Simulation summary

According to r²SCAN, Hf12Ti35Re [Amm2] has a total spin moment of 0.00 μB/formula unit.